At the LAK level, ScGaAl2O6 in P-3m1, No. 164 shows a unit-cell volume (10 atoms) of 101.1 Å³.